First-principles data

At the OFR2 level, α-manganese sesquioxide (Ia3̄) shows a magnetic moment per atom of 1.60 μB per atom.
At the r2SCAN meta-GGA level, YSc₂Hf intermetallic (R3m) shows a magnetic moment per atom of 0.00 μB per atom.
According to r2SCAN meta-GGA, the sodium copper chromium telluride Na₂Cu₂CrTe₄ (C2/m) has a magnetic moment per atom of 0.32 μB per atom.
According to r²SCANh, the sodium gold arsenide Na₂AuAs (Cmcm) has a magnetic moment per atom of 0.00 μB per atom.
According to BEEF-vdW, CeRhIn₅ intermetallic (P4/mmm) (remark: in its own antiferromagnetic order) has a magnetic moment per atom of 0.00 μB per atom.
According to r²SCAN+rVV10, Na2CuHgCl6 (P1) has a magnetic moment per atom of 0.00 μB per atom.
According to r2SCAN meta-GGA, Ba2OsC2 (P63/m) (remark: the magnetic order is undecided) has a magnetic moment per atom of 0.13 μB per atom.
According to r2SCAN meta-GGA, the samarium niobium nitride SmNbN₂ (Pnma) (remark: 4f moments left out) has a magnetic moment per atom of 0.00 μB per atom.
At the PBE0 level, K2FeO4 (Cmcm) shows a magnetic moment per atom of 0.29 μB per atom.
According to HSE06 hybrid DFT, CuGe₂Si₄As₃ (Imm2) has a magnetic moment per atom of 0.00 μB per atom.
At the r²SCAN+rVV10 level, the cesium tin chloride Cs₃SnCl₆ (P2₁/c) shows a magnetic moment per atom of 0.00 μB per atom.
According to r2SCAN meta-GGA, LaCoPb intermetallic (P4/nmm) has a magnetic moment per atom of 0.61 μB per atom.
At the r2SCAN meta-GGA level, Ba₂AgTeO₆ (Fm3̄m) shows a magnetic moment per atom of 0.03 μB per atom.
According to r2SCAN meta-GGA, the thorium hafnium zirconium nitride ThHfZr₂N₄ (R3m) has a magnetic moment per atom of 0.00 μB per atom.
At the r2SCAN meta-GGA level, Ba2YbAg5S6 (C2/m) shows a magnetic moment per atom of 0.06 μB per atom.
At the r²SCAN+U level, the platinum chromium oxide PtCrO₂ (R3̄m) shows a magnetic moment per atom of 0.00 μB per atom.